Calculated properties

r2SCAN gives V₂Ni₃Pd₂ in C2/m a (ρλ)_max (worst transport axis) of 28.9 ×10⁻¹⁶ Ω m². r2SCAN predicts that Zn₅GaAl₂ in Immm has a (ρλ)_max (worst transport axis) of 9.66 ×10⁻¹⁶ Ω m². r2SCAN gives TiCoPd in C2/m a (ρλ)_max (worst transport axis) of 29.0 ×10⁻¹⁶ Ω m². r2SCAN+U gives Sr₃TiNb₂O₉ in P-3m1 a (ρλ)_max (worst transport axis) of 19.0 ×10⁻¹⁶ Ω m² and a current spin polarization of 5 %. r2SCAN predicts that LaCu2GaGe in P4/nmm has a (ρλ)_max (worst transport axis) of 19.1 ×10⁻¹⁶ Ω m². r2SCAN predicts that BaMg₂PtGa in P4/mmm has a (ρλ)_max (worst transport axis) of 45.2 ×10⁻¹⁶ Ω m² and a current spin polarization of 31 %. r2SCAN gives MgPd₁₂Al₃ in P4/mmm a (ρλ)_max (worst transport axis) of 12.9 ×10⁻¹⁶ Ω m². r2SCAN gives ThOsSi₃ in I4mm a (ρλ)_max (worst transport axis) of 26.1 ×10⁻¹⁶ Ω m². r2SCAN predicts that Ti₉NbZn₂ in P4/mmm has a (ρλ)_max (worst transport axis) of 32.4 ×10⁻¹⁶ Ω m². r2SCAN+rVV10 predicts that 4Hc-TaSe2 in P63mc has a (ρλ)_max (worst transport axis) of 146 ×10⁻¹⁶ Ω m² and a current spin polarization of 17 %. r2SCAN+rVV10 predicts that NiSe2 in P-3m1 has a (ρλ)_max (worst transport axis) of 15.1 ×10⁻¹⁶ Ω m². r2SCAN gives CaAl2Si2 in P63/mmc a (ρλ)_max (worst transport axis) of 67.0 ×10⁻¹⁶ Ω m². r2SCAN predicts that MgHfZr₂C in P4/mmm has a (ρλ)_max (worst transport axis) of 17.2 ×10⁻¹⁶ Ω m². r2SCAN predicts that Sc₃GaTe₂ in C2/m has a (ρλ)_max (worst transport axis) of 64.4 ×10⁻¹⁶ Ω m². r2SCAN predicts that CaY in R-3m has a (ρλ)_max (worst transport axis) of 34.9 ×10⁻¹⁶ Ω m² and a current spin polarization of -20 %. r2SCAN predicts that V4InGaC2 in P-6m2 has a (ρλ)_max (worst transport axis) of 22.8 ×10⁻¹⁶ Ω m². r2SCAN+rVV10 gives InSnTe₃ in C2/m a (ρλ)_max (worst transport axis) of 130 ×10⁻¹⁶ Ω m². r2SCAN gives Ti₂MoFe in Pmma a (ρλ)_max (worst transport axis) of 47.3 ×10⁻¹⁶ Ω m². r2SCAN+rVV10 gives triclinic iridium ditelluride a (ρλ)_max (worst transport axis) of 84.0 ×10⁻¹⁶ Ω m². r2SCAN predicts that CoPdPt in C2/m has a (ρλ)_max (worst transport axis) of 9.51 ×10⁻¹⁶ Ω m² and a current spin polarization of 16 %. r2SCAN+rVV10 gives Bi₃AsSe₂ in C2/c a (ρλ)_max (worst transport axis) of 19.0 ×10⁻¹⁶ Ω m². r2SCAN predicts that Hf₄ZnSnC₂ in P-6m2 has a (ρλ)_max (worst transport axis) of 95.8 ×10⁻¹⁶ Ω m². r2SCAN predicts that SrLaCu4 in Pmmm has a (ρλ)_max (worst transport axis) of 15.8 ×10⁻¹⁶ Ω m². r2SCAN gives SrCuSn4 in P21/m a (ρλ)_max (worst transport axis) of 37.9 ×10⁻¹⁶ Ω m². r2SCAN gives Sc₄AgInGa₂ in R-3m a (ρλ)_max (worst transport axis) of 23.2 ×10⁻¹⁶ Ω m². r2SCAN gives Hf₂Ru₅GaB₂ in P4/mbm a (ρλ)_max (worst transport axis) of 21.3 ×10⁻¹⁶ Ω m². r2SCAN predicts that Ba₂MgCu₃Sn₄ in P-4m2 has a (ρλ)_max (worst transport axis) of 32.5 ×10⁻¹⁶ Ω m². r2SCAN gives Pt₂PdIn in P4/mmm a (ρλ)_max (worst transport axis) of 10.5 ×10⁻¹⁶ Ω m². r2SCAN gives PdCu5Ge2 in Pbam a (ρλ)_max (worst transport axis) of 10.2 ×10⁻¹⁶ Ω m². r2SCAN gives Pd2Au2Sn in Imma a (ρλ)_max (worst transport axis) of 13.9 ×10⁻¹⁶ Ω m². r2SCAN gives SrPd₄SbP₂ in P4/mmm a (ρλ)_max (worst transport axis) of 15.2 ×10⁻¹⁶ Ω m². r2SCAN gives MnZn₅ in Cmmm a (ρλ)_max (worst transport axis) of 19.7 ×10⁻¹⁶ Ω m².